Simulation summary

Ta₄W₃Pt (Pmmm) by r²SCAN -> formation energy relative to the convex hull 50 meV atom⁻¹, atomisation energy per atom 7.91 eV atom⁻¹, total DOS at the Fermi energy 0.56 per eV per atom, bare Sommerfeld coefficient 10.64 mJ/(mol K²), mass per unit volume 18.22 g/cc, ΔE_f with SOC -0.233 eV atom⁻¹
Na₃CrV₂Te₆ (C2/m) by r²SCAN+rVV10 -> formation energy relative to the convex hull 8 meV atom⁻¹, atomisation energy per atom 3.43 eV atom⁻¹, total DOS at the Fermi energy 0.31 per eV per atom, bare Sommerfeld coefficient 8.8 mJ/(mol K²), mass per unit volume 5.30 g/cc, ΔE_f with SOC -0.757 eV atom⁻¹
Mg₂Zn₃Al (R-3m) by r²SCAN -> formation energy relative to the convex hull 27 meV atom⁻¹, atomisation energy per atom 2.00 eV atom⁻¹, total DOS at the Fermi energy 0.31 per eV per atom, bare Sommerfeld coefficient 4.32 mJ/(mol K²), mass per unit volume 4.52 g/cc
NiPtCuIn (F-43m) by r²SCAN -> formation energy relative to the convex hull 110 meV atom⁻¹, atomisation energy per atom 4.36 eV atom⁻¹, total DOS at the Fermi energy 0.52 per eV per atom, bare Sommerfeld coefficient 4.96 mJ/(mol K²), mass per unit volume 12.47 g/cc, ΔE_f with SOC -0.190 eV atom⁻¹
Ba₂Pt₆GaSi (R-3m) by r²SCAN -> formation energy relative to the convex hull 32 meV atom⁻¹, atomisation energy per atom 5.42 eV atom⁻¹, total DOS at the Fermi energy 0.52 per eV per atom, bare Sommerfeld coefficient 12.2 mJ/(mol K²), mass per unit volume 12 g/cc, ΔE_f with SOC -0.818 eV atom⁻¹
YIrPO (P4/nmm) by r²SCAN -> formation energy relative to the convex hull 44 meV atom⁻¹, atomisation energy per atom 6.53 eV atom⁻¹, total DOS at the Fermi energy 0.22 per eV per atom, bare Sommerfeld coefficient 2.04 mJ/(mol K²), mass per unit volume 8.73 g/cc, ΔE_f with SOC -2.148 eV atom⁻¹
Y₂Pd₃Ga₄Al (P-4m2) by r²SCAN -> formation energy relative to the convex hull 76 meV atom⁻¹, atomisation energy per atom 4.34 eV atom⁻¹, total DOS at the Fermi energy 0.51 per eV per atom, bare Sommerfeld coefficient 11.9 mJ/(mol K²), mass per unit volume 7.26 g/cc
BaNi₅Ge₂ (Immm) by r²SCAN -> formation energy relative to the convex hull 161 meV atom⁻¹, atomisation energy per atom 4.30 eV atom⁻¹, total DOS at the Fermi energy 0.63 per eV per atom, bare Sommerfeld coefficient 11.76 mJ/(mol K²), mass per unit volume 7.74 g/cc